* Sr2Bi2O5 (P21/m, monoclinic): DFT-r2SCAN stiffness matrix element C46 1.1 GPa